First-principles data

| compound | symmetry | system | theory | remark | result |
|---|---|---|---|---|---|
| tantalum vanadium carbide (TaV2C3) | P-6m2, no. 187 | - | GGA-PBEsol | - | energy of formation -0.15 eV/atom |
| monolayer WSSe (Se side down) in contact with Pb (111) | - | - | r2SCAN+rVV10 | - | unrelaxed work of separation 0.384 J/m²; spacing 3.459 Å; work function of the contact 3.859 eV; change of vacuum level on adding the sheet 0.906 eV |
| indium uranium chloride (In3UCl7) | Cm, no. 8 | - | r2SCAN+U | - | nearest neighbours (U–Cl) 2.61 Å; nearest neighbours (In–Cl) 2.88 Å |
| Ca2P2Se6 | R-3, no. 148 | at 600 kelvin | r2SCAN+rVV10 | - | median speed (heat carriers along the worst direction) 1.3 km/s; median lifetime (heat carriers along the worst direction) 16 ps |
| Ti2Se (010) on SrY2O4 (100) | - | - | r2SCAN+rVV10 with HSE06 band edges | this method failed a lab check: a barrier's change between two metals on one substrate | electron barrier 1.87 eV; hole barrier 3.43 eV |
| zirconium titanium gold nitride (Zr2TiAuN) | P4/mmm, no. 123 | - | r2SCAN meta-GGA | - | electrons per atom (filled shells, N 2p) 4.1; band centre from the Fermi level (filled shells, N 2p) -5.20 eV |
| monoclinic indium(II) selenide | C2/m, no. 12 | H interstitial | HSE06 hybrid DFT | - | transition level above valence band (+1/-1) 1.10 eV; transition level below conduction band (+1/-1) 0.47 eV |
| platinum zinc lead oxide (PtZnPb2O6) | R3, no. 146 | ordering with R3 symmetry, 47% of pairs unlike | MACE-MPA-0 (machine-learned potential) | - | energy relative to the R3 order with 68% unlike pairs -0.784 meV/atom |
| β-ZrSi | Cmcm | dilute P solute | r2SCAN meta-GGA | it replaces Si | heat of solution at saturation 0.92 eV; change of volume -2.5 Å³ per solute atom |
| calcium silver germanide (CaAg2Ge) | P4/nmm, no. 129 | - | HSE06 hybrid DFT | - | calculated band gap 0.00 eV |
| Sr2MnMoN4 | Pmmn | - | r2SCAN meta-GGA | - | Curie Weiss temperature -464 K |
| LiSbS2 | C2/c, no. 15 | - | r2SCAN meta-GGA | - | hole mass (at 6° from a) 0.17 m_e; hole mass (along b) 0.25 m_e; hole mass (at 6° from the normal to the ab plane) 0.65 m_e |